Calculated properties

| Crystal | Space group | Theory | Result |
|---|---|---|---|
| NbW3Te6Se2 | Pmm2 | r2SCAN+rVV10 | mean Bader basin volume V_Bader of Nb 14.4 Å3; mean Bader basin volume V_Bader of W 16.6 Å3; mean Bader basin volume V_Bader of Te 30.2 Å3; mean Bader basin volume V_Bader of Se 26.2 Å3 |
| Fr2HCl | R-3m | r2SCAN+rVV10 | mean Bader basin volume V_Bader of Fr 46.1 Å3; mean Bader basin volume V_Bader of H 20.6 Å3; mean Bader basin volume V_Bader of Cl 38.7 Å3 |
| Ni2Bi3 | R-3c | r2SCAN meta-GGA | mean Bader basin volume V_Bader of Ni 14.3 Å3; mean Bader basin volume V_Bader of Bi 27.4 Å3 |
| YbCN3H3 | P63/m | r2SCAN meta-GGA | mean Bader basin volume V_Bader of Yb 15.8 Å3; mean Bader basin volume V_Bader of C 5.3 Å3; mean Bader basin volume V_Bader of N 15.5 Å3; mean Bader basin volume V_Bader of H 4.4 Å3 |
| C6HN2OS4 | Fdd2 | r2SCAN+rVV10 | mean Bader basin volume V_Bader of C 8.5 Å3; mean Bader basin volume V_Bader of H 5.4 Å3; mean Bader basin volume V_Bader of O 16.8 Å3; mean Bader basin volume V_Bader of N 14.6 Å3; mean Bader basin volume V_Bader of S 21.4 Å3 |
| CaAg3In3 | Pmmn | r2SCAN meta-GGA | mean Bader basin volume V_Bader of Ca 16.3 Å3; mean Bader basin volume V_Bader of Ag 24.1 Å3; mean Bader basin volume V_Bader of In 24.3 Å3 |
| Ti4Ir5Zn | P4/mmm | r2SCAN meta-GGA | mean Bader basin volume V_Bader of Ti 8.8 Å3; mean Bader basin volume V_Bader of Ir 20.2 Å3; mean Bader basin volume V_Bader of Zn 10.2 Å3 |
| La4PdPt2 | C2/m | r2SCAN meta-GGA | mean Bader basin volume V_Bader of La 28.6 Å3; mean Bader basin volume V_Bader of Pd 30.3 Å3; mean Bader basin volume V_Bader of Pt 32.8 Å3 |
| LaCoGe | P4/nmm | r2SCAN meta-GGA | mean Bader basin volume V_Bader of La 24.9 Å3; mean Bader basin volume V_Bader of Co 14.1 Å3; mean Bader basin volume V_Bader of Ge 24.5 Å3 |
| Ni3Zn22 | C2/m | r2SCAN meta-GGA | mean Bader basin volume V_Bader of Ni 12.8 Å3; mean Bader basin volume V_Bader of Zn 13.7 Å3 |
| Sr2Pt4P3 | I-4m2 | r2SCAN meta-GGA | mean Bader basin volume V_Bader of Sr 16.4 Å3; mean Bader basin volume V_Bader of Pt 22.2 Å3; mean Bader basin volume V_Bader of P 16.0 Å3 |
| La3Ru3Ga | Cmcm | r2SCAN meta-GGA | mean Bader basin volume V_Bader of La 22.5 Å3; mean Bader basin volume V_Bader of Ru 23.6 Å3; mean Bader basin volume V_Bader of Ga 18.2 Å3 |